[DFT (r2SCAN)] TiC (P63/mmc), at 2 GPa: lattice parameter along the a axis = 3.034 angstrom, lattice parameter c = 5.354 angstrom, density = 4.659 g/cm³, average nearest-neighbor distance ⟨dNN⟩ = 2.205 angstrom, distance from carbon to the closest atom in its first coordination shell = 2.205 angstrom, distance from carbon to the furthest atom in its first coordination sphere = 2.205 angstrom [measured: TiC (face centered cubic, Fm-3m) at ambient pressure: density 4.92 g/cm³; TiC (hexagonal martensite, P63/mmc) at ambient pressure: a = 3.06 Å (deformation-induced martensite)]
[hybrid DFT (HSE06)] DyMoB4(010) slab (Pbam), terminated by B over B and Dy, from the bulk band edges (remark: 4f levels left out): surface electron affinity (EA) = 4.12 eV
[HSE06 + SOC] Ca5Ge3O11 (P-1), holes: Seebeck coefficient S at room temperature and doping concentration 1e+18 cm⁻³ = 678 μV K⁻¹, Seebeck coefficient S at room temperature and doping concentration 1e+19 cm⁻³ = 479 μV K⁻¹, Seebeck coefficient S at room temperature and doping concentration 1e+20 cm⁻³ = 282 μV K⁻¹, Seebeck coefficient S at room temperature and doping concentration 1e+21 cm⁻³ = 92 μV K⁻¹
[r2SCAN+rVV10 with HSE06 band edges] P-6m2 InSe(0001) on P41212 SiO2(001): valence band offset ΔEv (positive if lower in SiO2) = 3.16 eV, conduction band offset ΔEc (positive if lower in SiO2) = -3.29 eV
[r2SCAN shifted to the HSE06 gap] AgCuHgGeS4 (I-4): calculated energy difference ΔE (absorption onset minus band gap) = 0.02 eV, threshold energy for direct absorption of 10 per micrometer = 2.16 eV, direct absorption coefficient at 589 nm = 9.2 per μm, theoretical maximum power conversion efficiency of a 0.5 μm thick solar cell from direct absorption = 31.0 %
[DFT-PBEsol] NaYIn2Br6 (R3), sheared by +3.6% between the [0001] and [11-20] axes: frequency of the lowest Γ-point optical mode (negative values denote imaginary frequencies) = 38.45 cm⁻¹, average ε∞ = 4.111, zero-frequency electronic refractive index (directional average) = 2.028
[r2SCAN+rVV10 shifted to the HSE06 gap] C3H4N6O (P21/c): real part of the refractive index at 589 nm with the electric field 30° off the a axis = 1.66, index of refraction for b-polarized light (589 nm) = 1.72, principal refractive index at 589 nm (axis inclined 38° to c) = 1.98
[r2SCAN+rVV10] ZrN(100)–1L-MoTe2 interface: unrelaxed work of separation W_sep = 1.145 J m-2, interfacial spacing = 3.138 angstrom, WF of the contact = 2.201 eV, E_vac(with sheet) − E_vac(without sheet) = 1.936 eV
[r2SCAN+rVV10] orthorhombic PtSi(100)/monoclinic Ni3Sn4(20-1) interface: work of separation W_sep = 2.64 J m-2, shortest film–substrate distance = 2.16 angstrom, contact potential = 0.63 eV
[N12] CaBiSe2Br (C2/m), ε_biax = +0.75% in the (001) plane: orientationally averaged effective hole mass (harmonic average) = 2.138 m0
[DFT (r2SCAN)] MnB (Cmcm), dilute Te solute (remark: it replaces Mn): solution enthalpy at the solid solubility limit = 7.16 eV, misfit volume ΔV = 11.5 Å³ per solute atom
[r2SCAN+U] LaNiB3O7 (Cmme): Ni quadrupolar coupling constant CQ (absolute value) = 28.2 MHz, maximum nickel nuclear quadrupole resonance (NQR) frequency = 14.1 MHz